Simulation summary

formula & symmetry & method & cell volume [Å³] & number of atoms in the cell \\
\hline
Ti2VSi2Ge & Cmmm & r²SCAN & 171.5 & 12 \\